First-principles data

crystal & space group & method & remark & result \\
\hline
MoW & P2_1/m & DFT (r2SCAN) & doubtful & resistivity times mean free path, ρλ (mean over directions) 7.367 10⁻¹⁶ Ω m² \\
Ru2Nb & I4/mmm & DFT (PBEsol) & - & resistivity times mean free path, ρλ (mean over directions) 8.281 10⁻¹⁶ Ω m²; resistivity times mean free path, ρλ (in the basal plane) 6.755 10⁻¹⁶ Ω m²; resistivity times mean free path, ρλ (along c) 15.11 10⁻¹⁶ Ω m²; Poisson's ratio (Hill average) 0.372; longitudinal speed of sound in a polycrystal 5.768 km/s; transverse speed of sound in a polycrystal 2.605 km/s \\
MoTaN2 & P-6m2 & DFT (PBEsol) & - & resistivity times mean free path, ρλ (mean over directions) 8.675 10⁻¹⁶ Ω m²; resistivity times mean free path, ρλ (in the basal plane) 9.109 10⁻¹⁶ Ω m²; resistivity times mean free path, ρλ (along c) 7.919 10⁻¹⁶ Ω m²; Poisson's ratio (Hill average) 0.268; longitudinal speed of sound in a polycrystal 7.165 km/s; transverse speed of sound in a polycrystal 4.032 km/s \\
TiW2Al & P4/mmm & DFT (r2SCAN) & - & resistivity times mean free path, ρλ (mean over directions) 10.18 10⁻¹⁶ Ω m²; resistivity times mean free path, ρλ (in the basal plane) 15.79 10⁻¹⁶ Ω m²; resistivity times mean free path, ρλ (along c) 5.955 10⁻¹⁶ Ω m²; Poisson's ratio (Hill average) 0.297; longitudinal speed of sound in a polycrystal 5.136 km/s; transverse speed of sound in a polycrystal 2.761 km/s \\
TaTiCN & P4/mmm & DFT (r2SCAN) & - & resistivity times mean free path, ρλ (mean over directions) 7.091 10⁻¹⁶ Ω m²; resistivity times mean free path, ρλ (in the basal plane) 7.163 10⁻¹⁶ Ω m²; resistivity times mean free path, ρλ (along c) 6.952 10⁻¹⁶ Ω m²; Poisson's ratio (Hill average) 0.232; longitudinal speed of sound in a polycrystal 7.606 km/s; transverse speed of sound in a polycrystal 4.492 km/s \\
NiCuAl2 & P4/mmm & DFT (PBEsol) & - & resistivity times mean free path, ρλ (mean over directions) 10.78 10⁻¹⁶ Ω m²; resistivity times mean free path, ρλ (in the basal plane) 10.05 10⁻¹⁶ Ω m²; resistivity times mean free path, ρλ (along c) 12.62 10⁻¹⁶ Ω m²; Poisson's ratio (Hill average) 0.301; longitudinal speed of sound in a polycrystal 6.419 km/s; transverse speed of sound in a polycrystal 3.426 km/s \\
AlB2-type niobium diboride & P6/mmm & DFT (PBEsol) & - & resistivity times mean free path, ρλ (mean over directions) 6.057 10⁻¹⁶ Ω m²; resistivity times mean free path, ρλ (in the basal plane) 6.182 10⁻¹⁶ Ω m²; resistivity times mean free path, ρλ (along c) 5.821 10⁻¹⁶ Ω m²; Poisson's ratio (Hill average) 0.208; longitudinal speed of sound in a polycrystal 9.236 km/s; transverse speed of sound in a polycrystal 5.607 km/s \\
Sn2CuAg & P-3m1 & DFT (r2SCAN) & - & resistivity times mean free path, ρλ (mean over directions) 10.10 10⁻¹⁶ Ω m²; resistivity times mean free path, ρλ (in the basal plane) 8.857 10⁻¹⁶ Ω m²; resistivity times mean free path, ρλ (along c) 14.05 10⁻¹⁶ Ω m²; Poisson's ratio (Hill average) 0.326; longitudinal speed of sound in a polycrystal 3.753 km/s; transverse speed of sound in a polycrystal 1.906 km/s \\